## Y2HgSe4 [P2/c, monoclinic]
r2SCAN+rVV10 results
unit cell volume (14 atoms): 411.0 Å³
volume per atom: 29.36 Å³

## CdHg3SeTe3 [Amm2]
mBEEF results
volume of the unit cell (16 atoms): 536.5 Å³

## IrRh2NiAl4 [Amm2]
MACE-MPA-0 (machine-learned potential) results
unit cell volume: 212.8 Å³
number of atoms in the cell: 16

## NiAs-type titanium monotelluride
BEEF-vdW results
volume of the conventional unit cell (4 atoms): 86.00 Å³
volume per atom: 21.50 Å³